{"compound": "Ni₁₃Y₃B₂", "space_group": "P6/mmm, hexagonal", "method": "DFT-PBEsol", "unit cell volume [Å³]": 221.9, "number of formula units Z": 1, "volume per atom [Å³]": 12.33}